Simulation summary

[DFT (PBEsol)] orthorhombic MgHg₃O₄ [Pmmm]: lowest q = 0 optical phonon frequency ν_opt (minus sign if imaginary) = -49.76 cm-1
[SevenNet-0 (machine-learned potential)] HfGeO4 [Cmmm]: lowest q = 0 optical phonon frequency ν_opt (minus sign if imaginary) = 133.3 cm-1
[DFT (PBEsol)] trigonal BaSr₂MgSi₂O₈ [P-3m1]: lowest q = 0 optical phonon frequency ν_opt (minus sign if imaginary) = 60.74 cm-1
[EAM (force field)] rhombohedral AgCu₆ [R-3]: lowest q = 0 optical phonon frequency ν_opt (minus sign if imaginary) = 113.4 cm-1
[DFT (r2SCAN)] tetragonal TaPt₆Sn [P4/mmm]: lowest q = 0 optical phonon frequency ν_opt (minus sign if imaginary) = 54.39 cm-1
[HISS] delafossite copper(I) gallium oxide: lowest q = 0 optical phonon frequency ν_opt (minus sign if imaginary) = 132.4 cm-1
[DFT (r2SCAN)] AlB2-type tantalum diboride [P6/mmm], +2.4% uniaxial deformation along [11-20]: lowest q = 0 optical phonon frequency ν_opt (minus sign if imaginary) = 369.9 cm-1
[SevenNet-0 (machine-learned potential)] tetragonal TiTa₂Al₄ [I4/mmm]: lowest q = 0 optical phonon frequency ν_opt (minus sign if imaginary) = -77.69 cm-1
[hybrid DFT (HSE06)] matlockite-type BaFCl [P4/nmm], under +2.4% shear between [001] and [110]: lowest q = 0 optical phonon frequency ν_opt (minus sign if imaginary) = 79.33 cm-1
[PET-OMat-S (machine-learned potential)] monoclinic InGaAl₂P₂Sb₂ [P2], (001)-plane biaxial strain: +2.4%: lowest q = 0 optical phonon frequency ν_opt (minus sign if imaginary) = 56.61 cm-1
[PET-MAD-S 1.6 (machine-learned potential)] tetragonal AgPdSn₂ [P4/mmm]: lowest q = 0 optical phonon frequency ν_opt (minus sign if imaginary) = 28.75 cm-1
[DFT (PBEsol)] tetragonal WTi₅C₃N₃ [P4mm]: lowest q = 0 optical phonon frequency ν_opt (minus sign if imaginary) = 105.8 cm-1